{"formula": "R-3c NdAlO3(01-12) on I-4 Cu2ZnSnS4(100)", "xc": "r2SCAN+rVV10", "shortest interatomic distance across the interface [Å]": 1.67}
{"formula": "Ag(111)/Lu2SiO5(11-1) interface", "xc": "r2SCAN+rVV10", "shortest interatomic distance across the interface [Å]": 2.25, "interfacial dipole energy [eV]": 1.18}